r2SCAN gives Sr2Sb2O2S3 (C2/c) a total magnetic moment of 0.00 μB per formula unit.
r2SCAN gives the barium cadmium oxide Ba₂CdO₃ (Cmc2₁) a total magnetic moment of 0.00 μB per formula unit.